Compound	Space group	Method	Total magnetic moment per formula unit [μB]
tetragonal SnCo6Cr	P4/mmm	LDA	0.00